Calculations on electrons in TeSe2 (space group R-3m, rhombohedral) with HSE06 with spin–orbit coupling yield a peak thermoelectric power factor per relaxation time at 600 K for a thermopower magnitude of 100 μV/K or more of 3.4 ×10¹⁰ W/(m K² s) and a peak thermoelectric power factor per relaxation time at 900 K for a thermopower magnitude of 100 μV/K or more of 12 ×10¹⁰ W/(m K² s).
Calculations on substitutional F on the S site (F_S) in CdGaAsS (space group R3m, rhombohedral) (at the allowed chemical potentials that minimize its formation energy) with r2SCAN with HSE06 band edges yield a defect formation energy with E_F halfway between the VBM and CBM of 0.64 eV.
With PBE+D3, we obtain for FeTe2O5Br (space group P21/c, monoclinic) (remark: D3 may have made this false) an enthalpy of formation of -1.00 eV per atom.
Calculations on the (010) surface of MgB2O4 (space group Pccn) with r2SCAN yield a surface formation energy of 0.41 J/m².
With r2SCAN, we obtain for the (20-1) surface plane of Sb2O5 (space group C2/c, monoclinic) (terminated by O (out of 3 O) over a half layer of Sb, O, 2 O (out of 3 O) and O) (remark: The electron affinity lies outside the usual range, so it may be wrong) an occupied surface-state level above the bulk VBM of 1.36 eV and an isotropic surface stress f (tensile positive) of -1.2 N/m.
With r2SCAN+rVV10, we obtain for ScNiSi (space group Pnma, orthorhombic) a ρ_calc of 4.99 g/cc, an E_compound − E_competing phases of -45 meV atom⁻¹, an energy of cohesion of 5.57 eV per atom and a DOS at the Fermi level of 0.43 per eV per atom.
With r2SCAN, we obtain for Sr2NiIn2 (space group C2/m, monoclinic) a g(E_F) of 0.56 per eV per atom.
Calculations on YVPd6 (space group P4/mmm, tetragonal) with r2SCAN yield a volume of 15.8 A^3/atom.